## SrRh2(P2O7)2 (space group P-1)
r2SCAN results
unit-cell volume: 252.0 Å³
number of atoms in the cell: 21